C₃H₆Br₂Cu₂N₆ (P2₁/m) | r2SCAN+rVV10 | calculated band gap of the monolayer 2.88 eV
C₁₀H₈CoN₁₄ (C2/c) | r2SCAN+rVV10 | calculated band gap of the monolayer 1.57 eV | calculated lowest single-layer direct bandgap 1.57 eV
Al₂GaTe₃ (C2/m) | HSE06 | calculated band gap of the monolayer 2.38 eV
VMg₂Cl₆ (C2/m) | HSE06 | calculated band gap of the monolayer 4.63 eV
CaRe3(OH)3S4·3H2O (P-3) | HSE06 | calculated band gap of the monolayer 3.51 eV
SrTe₂F₁₀ (C2/c) | HSE06 | calculated band gap of the monolayer 6.93 eV
CaHBr (P4/nmm) | r2SCAN+rVV10 | calculated band gap of the monolayer 4.68 eV
NiSbSe₄ (P2/m) | r2SCAN+rVV10 | calculated band gap of the monolayer 0.00 eV
AuTlBr₆ (P1̄) | r2SCAN+rVV10 | calculated band gap of the monolayer 1.48 eV | calculated lowest single-layer direct bandgap 1.68 eV | calculated monolayer band gap with spin-orbit coupling 1.47 eV
CuTeSeCl (P2₁/c) | r2SCAN+rVV10 | calculated band gap of the monolayer 1.14 eV | calculated lowest single-layer direct bandgap 1.31 eV | calculated monolayer band gap with spin-orbit coupling 1.11 eV
Sn₂O₃ (R3̄) | r2SCAN+rVV10 | calculated band gap of the monolayer 3.41 eV | calculated lowest single-layer direct bandgap 3.60 eV | calculated monolayer band gap with spin-orbit coupling 3.39 eV